Compound	Symmetry	Functional	Result
CdHg4S5	I-4m2	MACE-MPA-0 (machine-learned potential)	conventional cell volume (20 atoms) 539.5 Å³
PuIn5	Cmmm	DFT (r2SCAN)	cell volume V (12 atoms) 305.9 Å³
CdLi<sub>2</sub>SiS<sub>4</sub>	#82	hybrid DFT (HSE06)	conventional cell volume 334.6 Å³; number of formula units Z 2; volume per atom 20.91 Å³
Sr2AsNbTe6	P-3m1	DFT (PBEsol)	unit cell volume 306.1 Å³; number of formula units Z 1